DFT results

Within r2SCAN+U, LiNpSb<sub>2</sub>O<sub>8</sub> in Cmmm is found to have an absolute value of the spin moment μ<sub>S</sub> at the Np site (SOC included) of 1.69 μB.
Within r²SCAN, Nb<sub>6</sub>FeSn<sub>2</sub> in P-62m is found to have an absolute value of the spin moment μ<sub>S</sub> at the Fe site (SOC included) of 1.01 μB.
Tl<sub>4</sub>VF<sub>7</sub> in C2/m was studied in r2SCAN+U, where its absolute value of the spin moment μ<sub>S</sub> at the V site (SOC included) equals 1.52 μB.